Compound, Case, Theory, Remark, (+1/+3) charge transition level above the VBM [eV]
low quartz (SiO2), phosphorus-for-silicon substitution paired with a carbon-for-oxygen substitution, PBE0, the host may rearrange around C_O–P_Si(+3); C_O–P_Si(+3) may not be converged, 1.35